{"compound": "Sn₂S₃Se", "space_group": "Cm, no. 8", "method": "PBE+D3(BJ)", "unit cell volume [Å³]": 280.4, "number of formula units Z": 2}
{"compound": "Pt₁₀Ag₇GaB₂", "space_group": "Cm, no. 8", "method": "r2SCAN meta-GGA", "unit cell volume [Å³]": 608.4, "number of formula units Z": 2}
{"compound": "HfZrTi2O8", "space_group": "Pm", "method": "DFT (PBE)", "unit cell volume [Å³]": 141.3, "number of formula units Z": 1, "volume per atom [Å³]": 11.78}
{"compound": "La2Au4InAl3", "space_group": "P-4m2", "method": "r2SCAN meta-GGA", "unit cell volume [Å³]": 216.3, "number of formula units Z": 1}
{"compound": "Ta₃Al₂Si₄", "space_group": "C2, no. 5", "method": "DFT (PBEsol)", "unit cell volume (Z = 2) [Å³]": 268.6}
{"compound": "CdNiSnSe4", "space_group": "I-4", "method": "WC", "remark": "not the ground state", "unit cell volume [Å³]": 357.2, "number of atoms in the cell": 14}
{"compound": "PbSr₂RhO₅", "space_group": "Immm, no. 71", "method": "DFT-LDA", "unit cell volume (Z = 2) [Å³]": 254.0, "volume per atom [Å³]": 14.11}
{"compound": "GaAl₃As₃Sb", "space_group": "R3m, no. 160", "method": "GFN1-xTB (tight binding)", "unit cell volume (hexagonal axes) [Å³]": 556.2, "number of atoms in the cell": 24, "volume per atom [Å³]": 23.17}
{"compound": "C15 LuFe₂", "space_group": "Fd-3m, no. 227", "method": "r2SCAN meta-GGA", "unit cell volume (Z = 8) [Å³]": 375.4}
{"compound": "Pd₂Ag₇", "space_group": "P-62m, no. 189", "method": "DFT (PBEsol)", "unit cell volume (Z = 1) [Å³]": 146.6}
{"compound": "MnIr₂Al₃", "space_group": "P4/mmm, no. 123", "method": "DFT (PBEsol)", "unit cell volume (Z = 1) [Å³]": 77.95, "volume per atom [Å³]": 12.99}
{"compound": "Sc₄RhPt₂Ga", "space_group": "R-3m, no. 166", "method": "DFT (PBEsol)", "unit cell volume (hexagonal axes) [Å³]": 415.6, "number of atoms in the cell": 24}
{"compound": "ZnZrNI₃", "space_group": "Pmmn, no. 59", "method": "r2SCAN+rVV10", "unit cell volume (12 atoms) [Å³]": 355.1}
{"compound": "Bi2Mg9Te6", "space_group": "C2", "method": "rev-vdW-DF2", "unit cell volume (34 atoms) [Å³]": 1164}
{"compound": "BPSO₃", "space_group": "P1, no. 1", "method": "MACE-MPA-0 (machine-learned potential)", "unit cell volume [Å³]": 79.84, "number of formula units Z": 1, "volume per atom [Å³]": 13.31}
{"compound": "KLaH₂", "space_group": "P-3m1, no. 164", "method": "r2SCAN meta-GGA", "unit cell volume [Å³]": 79.04, "number of atoms in the cell": 4}
{"compound": "B2 CoFe", "space_group": "Pm-3m, no. 221", "method": "DFT (PBE)", "unit cell volume (Z = 1) [Å³]": 23.12}
{"compound": "Rh₅Au", "space_group": "P4/mmm, no. 123", "method": "HSE06 hybrid DFT", "unit cell volume (6 atoms) [Å³]": 85.09}
{"compound": "kesterite-type Cu₂ZnSnS₄", "method": "vdW-DF-cx", "unit cell volume (Z = 2) [Å³]": 318.8, "volume per atom [Å³]": 19.92}
{"compound": "HfPdSi", "space_group": "Pnma", "method": "PET-OMat-S (machine-learned potential)", "unit cell volume [Å³]": 195.2, "number of atoms in the cell": 12, "volume per atom [Å³]": 16.27}
{"compound": "Ga₃PAs₂", "space_group": "P3m1, no. 156", "method": "GFN1-xTB (tight binding)", "unit cell volume (6 atoms) [Å³]": 140.8}
{"compound": "Pb₄C₃Ge", "space_group": "Cm, no. 8", "method": "DFT (PBE)", "unit cell volume (16 atoms) [Å³]": 338.6}
{"compound": "Ga₄BAs₂Sb₃", "space_group": "Imm2, no. 44", "method": "DFT (PBEsol)", "unit cell volume (20 atoms) [Å³]": 474.6}
{"compound": "MgMnFe₄O₈", "space_group": "C2/m, no. 12", "method": "r2SCAN+U", "unit cell volume [Å³]": 300.2, "number of atoms in the cell": 28}